Simulation summary

When ScTiS [P4/nmm, tetragonal] is calculated with SOGGA11, the heat of formation is -1.2 eV per atom.
We ran r²SCAN on hardystonite (Ca$_{2}$ZnSi$_{2}$O$_{7}$) and found that its maximum Pockels coefficient r$_{max}$ is 0.56 pm/V, its (n³r)_max is 2.72 pm/V and its maximum electro-optic figure of merit n³r/ε (ε along the field) is 0.23 pm/V.
When ordered Ta$_{0.5}$Nb$_{0.5}$Rh [P4/mmm, tetragonal] is calculated with r²SCAN, the electronic density of states at the Fermi level N(E$_{F}$) is 0.75 per eV per atom.
When Co4ZnSi3 [R3] (-0.8% biaxial strain in the (0001) plane) is calculated with r²SCAN, the net magnetic moment μ is 0.3 μB per atom.
We ran r2SCAN with HSE06's shift on amorphous Al$_{0.7}$Si$_{0.19}$B$_{0.11}$O$_{0.865}$N$_{0.487}$ (remark: a learned potential made the glass) and found that its calculated Tauc gap is 5.013 eV and its index of refraction (n) for 633 nm light is 1.771.
We ran HSE on the (001) surface of NaUO3 [Pnma] (ending in 2 O over O, from the bulk band edges) and found that its conduction band minimum below the vacuum level is 1.9 eV.
We ran HSE on CsCl-type CoSi [Pm-3m] (+2.25% shear strain between [001] and [110]) and found that its D(E) averaged from about 0.2 eV below to about 0.2 eV above E$_{F}$ is 0.102 states/eV per atom, its spin polarization P close to the Fermi level is 44.96 %, its maximum site-projected spin moment is 1.082 Bohr magnetons, its total energy per atom referenced to zero strain is 1.453 meV per atom and its stress in shear is 1.979 GPa.
We ran r2SCAN+rVV10 shifted to the HSE06 gap on K2HgPo [Fm-3m] and found that its RI (long-wavelength limit) is 2.65, its electronic dielectric constant is 7.02, its optical constant n at 589 nm is 3.41, its energy at which direct absorption first reaches 1 per micrometre is 2.15 eV, its calculated onset energy in excess of the band gap E$_{g}$ is 0.14 eV and its energy at which direct absorption first reaches 10 per micrometre is 2.45 eV.
When Na$_{2}$TiSb$_{2}$Se$_{6}$ [C2/m, monoclinic] is calculated with r2SCAN+rVV10, the energy above the ground-state hull is 25 meV per atom, the crystal binding energy relative to isolated atoms is 3.51 eV per atom, the density ρ is 4.81 g/cm³ and the ΔH$_{f}$ (incl. SOC) is -0.871 eV per atom.
When a (201)-oriented surface of Ba$_{4}$MnGa$_{2}$S$_{6}$F$_{4}$ [Cmce, orthorhombic] (S-terminated, with Ba beneath, from the bulk band edges) is calculated with HSE, the surface ionization potential is 5.1 eV.
We ran r²SCAN on the (0001) surface of Sc2Hf2Co3 [R-3m] (14.0 Å film) and found that its surface energy γ is 1.6 J/m^2.
We ran r²SCAN on VIr$_{2}$Al$_{8}$ [Immm, orthorhombic] and found that its elastic constant C$_{11}$ is 304 GPa, its elastic constant C$_{12}$ is 78.8 GPa, its elastic constant C$_{13}$ is 108 GPa, its elastic constant C$_{22}$ is 256 GPa, its elastic constant C$_{23}$ is 88.9 GPa and its elastic constant C$_{33}$ is 263 GPa.
When O vacancy in LaRhO3 [Pnma] (site 8d at 0.2 0.55 0.7) is calculated with DD-RSH-CAM, the charge-state transition level (+/0) referenced to the VBM is 0.47 eV, the charge-state transition level (+/0) under the CBM is 2.13 eV, the charge-state transition level (0/−) referenced to the VBM is 1.42 eV and the charge-state transition level (0/−) under the CBM is 1.18 eV.
We ran r2SCAN+rVV10 on Ir(111) on BaWO4(101) (scheelite structure) (remark: this method failed a lab check: a work of adhesion's change between two substrates) and found that its W$_{sep}$ is 0.61 J/m^2, its min(W$_{sep}$, 2γ_metal) is 0.61 J/m^2 and its equilibrium contact angle is 142 deg.
We ran r²SCAN on Sc$_{6}$SbP$_{2}$Se$_{3}$ [C2/m, monoclinic] and found that its Sb-site V$_{zz}$ is -1.55 ×10²¹ V/m², its asymmetry parameter of the electric field gradient at Sb is 0.09, its modulus of the antimony nuclear quadrupole coupling e²Qq/h is 20.3 MHz, its highest pure quadrupole resonance frequency of antimony is 6.08 MHz, its P-site V$_{zz}$ is -0.40 ×10²¹ V/m² and its asymmetry parameter of the electric field gradient at P is 0.38.
When LaYAl [I4mm, tetragonal] is calculated with r²SCAN, the La-site V$_{zz}$ is -14.6 ×10²¹ V/m², the asymmetry parameter of the electric field gradient at La is 0.00, the modulus of the lanthanum nuclear quadrupole coupling e²Qq/h is 72.5 MHz, the highest pure quadrupole resonance frequency of lanthanum is 15.5 MHz, the Y-site V$_{zz}$ is -2.82 ×10²¹ V/m² and the asymmetry parameter of the electric field gradient at Y is 0.00.
We ran r²SCAN on LaMgCuSn$_{2}$ [I-4m2, tetragonal] and found that its density ρ is 6.40 g/cm³.
When $\mathrm{O_{i}}$ in zirconia [Pca2$_{1}$, orthorhombic] is calculated with r2SCAN with HSE06 band edges, the ZPL (e⁻ capture at q = 0) is 2.98 eV and the Franck–Condon shift for electron capture at charge 0 is 2.80 eV.
We ran optB86b-vdW on ordered HgS$_{0.25}$Se$_{0.5}$Te$_{0.25}$ [Pmm2, orthorhombic] (remark: doubtful: it includes the strain energy of another functional's geometry) and found that its heat of formation is -0.1 eV per atom.
We ran r²SCAN on ScNi$_{3}$Ge$_{2}$ [P6/mmm, hexagonal] and found that its Sc atomic magnetic moment μ(Sc) is 0.08 Bohr magnetons and its Ni atomic magnetic moment μ(Ni) is 0.28 Bohr magnetons.
When beta-BaMo$_{2}$TeO$_{9}$ is calculated with r²SCAN, the Ba-site V$_{zz}$ is 8.52 ×10²¹ V/m², the asymmetry parameter of the electric field gradient at Ba is 0.36, the modulus of the barium nuclear quadrupole coupling e²Qq/h is 48.6 MHz, the highest pure quadrupole resonance frequency of barium is 24.8 MHz, the Te-site V$_{zz}$ is -48.3 ×10²¹ V/m² and the asymmetry parameter of the electric field gradient at Te is 0.33.
When Ti2Fe2Co2GaAl [P-4m2] is calculated with r²SCAN, the Ga-site V$_{zz}$ is 0.128 ×10²¹ V/m², the asymmetry parameter of the electric field gradient at Ga is 0.00, the modulus of the gallium nuclear quadrupole coupling e²Qq/h is 0.528 MHz, the highest pure quadrupole resonance frequency of gallium is 0.264 MHz, the Al-site V$_{zz}$ is -0.044 ×10²¹ V/m² and the asymmetry parameter of the electric field gradient at Al is 0.00.
When Zr2Pd2GaSb [I-42d] (at 300 K) is calculated with r²SCAN, the cubic anharmonic force as a percentage of the harmonic force at classical thermal displacements is 14, the 4ph percentage of the scattering rate of heat-carrying modes is 5 and the coherence contribution to lattice thermal conductivity in percent is 2.
When zinc-blende beryllium telluride is calculated with r²SCAN, the atomic volume is 23 Å³/atom.
We ran r²SCAN on V$_{5}$MoRu$_{2}$ [I4/mmm, tetragonal] and found that its heat of formation is -0.3 eV per atom.
We ran r²SCAN on Ta2ReBe2 [P4/mbm] and found that its perceptual lightness L* is 78, its colour parameter a* is 0.00, its CIELAB b* is 2 and its chroma (C*$_{ab}$) is 2.
We ran GGA-PBEsol on 1T-palladium ditelluride (ε_[0001] = -0.75%, uniaxial) (remark: without LO-TO splitting) and found that its ω$_{max}$(Γ) is 185 cm-1.
When Y6GaP2Se3 [C2/m] is calculated with r²SCAN, the nearest-neighbour Y–P distance is 2.79 angstrom, the nearest-neighbour Y–Ga distance is 2.83 angstrom and the nearest-neighbour Y–Se distance is 2.91 angstrom.
When Ti$_{2}$AlC(0001) [P6$_{3}$/mmc]/LaRh$_{2}$(111) [Fd-3m] is calculated with r2SCAN+rVV10, the W$_{sep}$ is 3.18 J/m^2, the minimum interfacial distance is 2.61 angstrom and the work function of Ti$_{2}$AlC minus that of LaRh$_{2}$ is 1.73 eV.
When the (10-10) surface of Sr3Ga3SbSi2O14 [P321] (ending in O over Sr, from the bulk band edges) is calculated with r²SCAN, the conduction band minimum below the vacuum level is 3.1 eV.
We ran r²SCAN on ZrCr2 [I41/amd] and found that its intraband plasma frequency is 2.69 eV, its root-mean-square Fermi velocity is 2.48 ×10⁵ m/s, its product of electrical resistivity ρ and carrier mean free path λ is 18.0 ×10⁻¹⁶ Ω m², its lowest plasma frequency ω$_{p}$ is 2.58 eV, its maximum plasma energy ħω_p is 2.91 eV and its resistivity–mean free path product along the best axis is 15.2 ×10⁻¹⁶ Ω m².
We ran r2SCAN+rVV10 with HSE06 band edges on Se vacancy in SrBiSe2F [P4/nmm] (site 2c at 0.25 0.25 0.81) (remark: further charges may be stable; By its imaginary polar vibration the perfect crystal would distort at 0 K, and these numbers are for the undistorted form) and found that its charge-state transition level (2+/+) referenced to the VBM is 1.00 eV, its charge-state transition level (2+/+) under the CBM is 0.00 eV, its charge-state transition level (+/0) referenced to the VBM is 1.00 eV and its charge-state transition level (+/0) under the CBM is 0.00 eV.